* Ca2In2S5 [P-3m1], (0001) surface plane: band alignment in G0W0 (on r2SCAN's bands) surface ionisation energy by G0W0 at the most stable face 6.99 eV, surface electron affinity by G0W0 4.80 eV
* Ho3GaS6 [Cmc21], (110) surface: band alignment in G0W0 (on r2SCAN's bands) (remark: 4f levels left out) surface ionisation energy by G0W0 at the most stable face 6.90 eV, surface electron affinity by G0W0 at the most stable face 3.35 eV